Computed values

compound & space group & method & remark & result \\
\hline
hexagonal Co$_{6}$TaGeSi & No. 174 & PBEsol & doubtful; another spin order may be lower & total magnetic moment 3.56 μB/formula unit \\
Pd8Ge2Si & C2/m & r2SCAN & - & net magnetic moment per formula unit 0.00 μB \\
trigonal Er$_{2}$CCl$_{2}$ & No. 164 & LDA & another spin order may be lower & magnetic moment 6.0 μB/formula unit \\
cubic TaOs$_{2}$Be & No. 225 & r2SCAN & - & net moment 0.00 μB/formula unit \\
monoclinic NaLiMnS$_{2}$ & No. 8 & LDA & - & net moment 0.00 μB/formula unit \\
hexagonal Fe$_{6}$Ge$_{2}$Si & No. 189 & r2SCAN & - & net magnetic moment per formula unit 13.16 μB \\
Ti4Fe3Co2 & P-3m1 & r2SCAN & - & total magnetic moment 5.36 μB per formula unit \\
tetragonal Cd$_{2}$CuZnO$_{4}$ & No. 111 & HSE06 & another spin order may be lower & magnetic moment 1.00 μB/formula unit \\
orthorhombic NiIrCo$_{2}$ & No. 22 & HISS & doubtful: the cell isn't fully relaxed; another spin order may be lower & total magnetic moment 6.42 μB per formula unit \\
tetragonal cesium tetrabromopalladate(II) & No. 123 & r2SCAN & - & total magnetic moment 0.00 μB/formula unit \\
trigonal HfV$_{3}$S$_{5}$Te$_{3}$ & No. 156 & SCAN+rVV10 & another spin order may be lower & net magnetic moment 3.69 μB per formula unit \\
SrZrN2 & R-3m & r2SCAN & - & net magnetic moment per formula unit 0.00 μB \\
rhombohedral Co$_{2}$PdNi & No. 166 & PBEsol & another spin order may be lower & net moment 4.21 μB per formula unit \\
CsBiSe2 & C2/c & r2SCAN+rVV10 & - & net moment per formula unit 0.00 μB \\
tetragonal Sc$_{12}$In$_{3}$Sn & No. 123 & r2SCAN & - & magnetic moment 8.41 μB/formula unit \\
Sr2ZrMnO6 & P4/mmm & PBEsol & not the ground state & net moment 3.05 μB per formula unit \\